Simulation summary

r²SCAN run on Co3Si (Fm-3m) finished: Js = 1.18 T, spin polarisation P(EF) = -53 %
Boltzmann equation in PET-OMat, on a structure that the potential relaxed and DFT didn't run on rhombohedral FeF3 (R-3c), temperature: 300 (remark: without scattering by spins) finished: average lattice thermal conductivity at 300 K from the Boltzmann transport equation with a machine-learned potential = 6.05 W/(m K), largest eigenvalue of the κl tensor at 300 K (MLIP + BTE) = 7.59 W/(m K), lowest principal lattice thermal conductivity (LTC) at 300 K from a phonon BTE calculation with a machine learning potential (MLP) = 5.28 W/(m K), max-to-min anisotropy ratio of the phonon thermal conductivity at 300 K from BTE calculations with a machine-learned force field = 1.44, isotropic average of κl at 300 K in the absence of isotopic disorder (MLFF-based Boltzmann transport calculation) = 6.06 W/(m K), lattice thermal conductivity along the a axis at 300 K from the Boltzmann transport equation with a machine learning interatomic potential = 5.28 W/(m K)
r²SCAN run on Rh2NbIn (I4/mmm) finished: resistivity–mean free path product along the worst axis = 29.7 ×10⁻¹⁶ Ω m²
r²SCAN+U run on Ba3PdV4(PO4)8 (P1) finished: bulk elastic modulus = 59 GPa
DFT-LDA run on FePt (Pmma) finished: theoretical band gap = 0.00 eV; vs experimental value: FePt (P4/mmm): band gap 0 eV (metallic, no gap)
r²SCAN run on Ni8GeP2 (Immm) finished: plasma frequency ωp = 3.26 eV, rms Fermi velocity ⟨v_F²⟩^(1/2) = 2.71 ×10⁵ m/s, ρλ = 14.0 ×10⁻¹⁶ Ω m², minimum plasma frequency = 2.74 eV, maximum plasma frequency = 3.83 eV, resistivity × MFP along the best axis = 10.9 ×10⁻¹⁶ Ω m²
r²SCAN run on HfTi2B6 (P6/mmm) finished: ρ = 6.939 g cm⁻³, ⟨dNN⟩ = 1.962 angstrom, cell parameter a = 5.307 angstrom, c lattice constant = 3.327 angstrom, average Ti-site bond length (12 nearest neighbors) = 2.421 angstrom
r²SCAN run on Na2Te (Fm-3m) finished: ρ = 2.99 g cm⁻³, formation energy ΔEcp relative to the most competing phases = -217 meV/atom, atomisation energy per atom = 2.60 eV atom⁻¹; vs experimental value: density 2.9 g/cm³, cohesive energy 2.52 eV per atom (heats of formation)
r²SCAN, against HSE06's band edges run on Mg2ZnO3 (Cmc21), interstitial H finished: defect donor level below the conduction band edge = 0.38 eV, defect acceptor level above the valence band edge = 3.92 eV, energy separation between the deepest defect level and the nearest band edge = 0.38 eV, formation energy of interstitial H⁺ with the Fermi level at the valence band maximum (H2 gas reference) = -1.49 eV
HSE run on CuV2O6 (P-1), +1% uniaxial strain along [001], other dimensions held finished: lowest optical phonon frequency at Γ (imaginary shown as negative) = 92.83 cm⁻¹
r²SCAN+rVV10 with HSE06 band edges run on BaZnSnS4 (Fdd2), substitutional F on the S site (F_S), site 16b at 0.13 0.46 0.88 finished: zero-phonon line energy E_ZPL for capture of a hole by the defect with charge -1 = 1.86 eV, lattice relaxation energy for hole capture by the -1 charge state = 1.05 eV, PL peak position for radiative hole capture by the -1 charge state = 0.82 eV, full width at half maximum of the emission band at 300 K for hole capture at charge -1 = 0.56 eV
r²SCAN+rVV10 run on Y2BC (C2/m) finished: bulk elastic modulus = 66 GPa